Computed values

compound	symmetry	system	functional	remark	result
SrTiSi$_2$O$_7$	C2, no. 5	-	DFT (r2SCAN)	-	stiffness matrix element C$_{44}$ 101 GPa; stiffness matrix element C$_{55}$ 94.3 GPa; stiffness matrix element C$_{66}$ 59.9 GPa; stiffness matrix element C$_{15}$ -2.2 GPa; stiffness matrix element C$_{25}$ 38.7 GPa; stiffness matrix element C$_{35}$ 11.6 GPa
Sc$_2$HfN	P6$_3$/mmc, no. 194	start: r²SCAN	G₀W₀@r²SCAN	-	hot-electron lifetime at 2 eV (G0W0) 3.4 fs; G0W0 electron inelastic mean free path at 2 eV 1.3 nm; inelastic lifetime τ of 2 eV holes in the G0W0 approximation 1.4 fs; inelastic scattering length of holes at 2 eV in the G0W0 approximation 0.63 nm; G0W0 electron inelastic mean free path at 5 eV 0.3 nm
Li2AlCoO4	P2/m	-	HSE06+BSE	-	excitation energy of the lowest-lying bright excitonic state 3.830 eV
CuPdBiSe$_3$	P2$_1$2$_1$2$_1$, no. 19	(001) surface plane, 13.3 Å film	HSE12	-	computed band gap 1.68 eV
CaGa$_2$As$_2$	R$\bar{3}$m, no. 166	at 600 K	DFT (r2SCAN)	-	single-grain lattice thermal conductivity κ$_l$ (a axis, 100 nm grain) 3.2 W/m-K; lattice thermal conductivity along the b axis within a single 100 nm grain 3.2 W/m-K; c-axis lattice thermal conductivity of a single 100 nm grain 2.5 W/m-K
C₈H₉CoNO₆	P1̄, no. 2	-	r²SCAN+rVV10	-	average partial charge on nitrogen by Bader partitioning -1.22 e; average partial charge on hydrogen by Bader partitioning 0.41 e; average partial charge on cobalt by Bader partitioning 1.41 e; average partial charge on carbon by Bader partitioning 0.46 e; average partial charge on oxygen by Bader partitioning -1.26 e
Cr$_2$O$_3$	Immm, no. 71	(010) surface plane, 3.9 Å film	DFT (r2SCAN)	not the ground state	E$_{surf}$ 1.19 J/m2
V$_2$W$_2$Mo$_3$	C2/m, no. 12	(010) surface plane, terminated by V$_2$W$_2$Mo$_3$ over V$_2$W$_2$Mo$_3$	DFT (r2SCAN)	-	E$_{surf}$ 3.18 J/m2
Na4Cd3PuO8	R-3m	-	DFT (r2SCAN)	-	distance to the convex hull 56 meV per atom; cohesive energy 3.92 eV per atom; ρ$_{calc}$ 6.32 g/cm^3; DFT+SOC formation energy -1.849 eV per atom
Mg$_2$SnVO$_6$	P1, no. 1	-	r²SCAN+U and HSE06	signs depend on the cell's orientation	piezoelectric coefficient e31 0.29 C/m²; piezoelectric coefficient e32 0.14 C/m²; piezoelectric coefficient e33 0.61 C/m²; piezoelectric coefficient e34 -0.11 C/m²; piezoelectric coefficient e35 0.55 C/m²; piezoelectric coefficient e36 -0.40 C/m²
HfV$_2$Ga$_4$	I4/mmm, no. 139	-	DFT (r2SCAN)	-	formation energy from the elements -0.44 eV per atom
bixbyite In$_2$O$_3$	Ia$\bar{3}$, no. 206	pair made of a Mo-for-In substitution and a C-for-O substitution	DFT (r2SCAN)	C_O–Mo_In(+6) has rearranged away from the named sites; C_O–Mo_In(+6) may not be converged; the host may rearrange around C_O–Mo_In(+6); a level of C_O–Mo_In may be missing	transition level ε(+3/+6) measured from the VBM 0.34 eV